formula	space group	functional	abs. cross section per particle volume (small sphere in water, 400–700 nm) [μm²/μm³]	abs. cross section per particle volume (small sphere in water, 700–1350 nm) [μm²/μm³]
Ga4 Ir5 Ni1	P4/mmm	DFT-r2SCAN	13	4.6
Pt1 Ti1 Zn1	P6_3/mmc	DFT-r2SCAN	15	4.2
La4PdPt2	C2/m	DFT-r2SCAN	24	6.6
Ir1 La1 Sc1	P4/nmm	DFT-r2SCAN	15	7.7
Ba2 I1 Zn2	R-3m	r2SCAN+rVV10	31	8.8
Y5SbTe5	C2/m	r2SCAN+rVV10	7.5	15
Cu2 Y1 Zr1	P4/mmm	DFT-r2SCAN	22	7.3
Ga4 Mn1 Rh3	P4/mmm	DFT-r2SCAN	16	5.5
Pd5 Sb1 Zn2	Fmm2	DFT-r2SCAN	20	4.9
Al1 Ga3 Zn2	P2_1/m	DFT-r2SCAN	6.7	2.5
Hf1 La1 Rh1	P4/nmm	DFT-r2SCAN	14	6.5
Pt2 Sc1 Zn3	P6/mmm	DFT-r2SCAN	22	5.4
N1 Y2	R-3m	r2SCAN+rVV10	26	8.6
Ca1 Cd1 Sn1	P-62m	DFT-r2SCAN	12	1.6
As2 Cr1 Zr1	P-3m1	DFT-r2SCAN	16	6.3
In1 Mo1 Ti2	P4/mmm	DFT-r2SCAN	9.1	3.9